Calculated properties

## Mg3RhGa3 (space group #12)
r²SCAN results
colour parameter L*: 84
a* value: 2
CIELAB b*: 0.00
chroma in the CIE L*a*b* colour space: 2

## Nb4ZnC2 (space group Cmcm)
r²SCAN results
colour parameter L*: 76
a* value: 1
CIELAB b*: 2
chroma in the CIE L*a*b* colour space: 3

## SrMg2RhGa (space group #123)
r²SCAN results
colour parameter L*: 69
a* value: 0.00
CIELAB b*: -6
chroma in the CIE L*a*b* colour space: 6

## LaGaSi (space group Pmma)
r²SCAN results
colour parameter L*: 77
a* value: 3
CIELAB b*: 8
chroma in the CIE L*a*b* colour space: 8

## D022 ZrAl3 (space group #139)
r²SCAN results
colour parameter L*: 76
a* value: -4
CIELAB b*: -3
chroma in the CIE L*a*b* colour space: 5

## AuIn2Se (space group Cmc21)
r2SCAN+rVV10 results
colour parameter L*: 76
a* value: -1
CIELAB b*: -2
chroma in the CIE L*a*b* colour space: 2

## MgNi2Sn4 (space group #166)
r²SCAN results
colour parameter L*: 81
a* value: -3
CIELAB b*: 2
chroma in the CIE L*a*b* colour space: 4

## Ni8PdS8 (space group #225)
r²SCAN results
colour parameter L*: 80
a* value: -8
CIELAB b*: -3
chroma in the CIE L*a*b* colour space: 8

## CrFe4Rh5 (space group #123)
r²SCAN results
colour parameter L*: 82
a* value: -1
CIELAB b*: 0.00
chroma in the CIE L*a*b* colour space: 1

## La2PdGa3 (space group #194)
r²SCAN results
colour parameter L*: 83
a* value: -2
CIELAB b*: 2
chroma in the CIE L*a*b* colour space: 3

## SrRh6SbAs3 (space group #187)
r²SCAN results
colour parameter L*: 78
a* value: -4
CIELAB b*: 4
chroma in the CIE L*a*b* colour space: 5

## Ca3HfPt4 (space group #123)
r²SCAN results
colour parameter L*: 85
a* value: 0.00
CIELAB b*: 15
chroma in the CIE L*a*b* colour space: 15

## TiMo2GaC2 (space group #194)
r²SCAN results
colour parameter L*: 75
a* value: 3
CIELAB b*: -2
chroma in the CIE L*a*b* colour space: 3

## Zr2AuGa3 (space group Cm)
r²SCAN results
colour parameter L*: 76
a* value: -1
CIELAB b*: 0.00
chroma in the CIE L*a*b* colour space: 1

## BaYSi4 (space group Pbam)
r²SCAN results
colour parameter L*: 76
a* value: 2
CIELAB b*: 5
chroma in the CIE L*a*b* colour space: 6

## La3Cu2In9 (space group #71)
r²SCAN results
colour parameter L*: 81
a* value: 0.00
CIELAB b*: 1
chroma in the CIE L*a*b* colour space: 1

## V2FeB2 (space group #127)
r²SCAN results
colour parameter L*: 78
a* value: 1
CIELAB b*: 1
chroma in the CIE L*a*b* colour space: 2

## HoPtIn (space group #189)
r²SCAN results
colour parameter L*: 75
a* value: -1
CIELAB b*: -1
chroma in the CIE L*a*b* colour space: 2

## YPt2ZnGa2 (space group #164)
r²SCAN results
colour parameter L*: 78
a* value: 8
CIELAB b*: 14
chroma in the CIE L*a*b* colour space: 16

## Ti3NbSe8 (space group #166)
r2SCAN+rVV10 results
colour parameter L*: 61
a* value: 16
CIELAB b*: 5
chroma in the CIE L*a*b* colour space: 17

## Sc2Pt2CuZn (space group Ibam)
r²SCAN results
colour parameter L*: 79
a* value: -1
CIELAB b*: 4
chroma in the CIE L*a*b* colour space: 4

## SrZn2Al (space group Cmcm)
r²SCAN results
colour parameter L*: 78
a* value: 1
CIELAB b*: -5
chroma in the CIE L*a*b* colour space: 5

## FeNiPt2 (space group P4/mmm)
r²SCAN results
colour parameter L*: 84
a* value: -1
CIELAB b*: -1
chroma in the CIE L*a*b* colour space: 1

## Au6GaSn (space group R-3)
r²SCAN results
colour parameter L*: 87
a* value: -1
CIELAB b*: 1
chroma in the CIE L*a*b* colour space: 2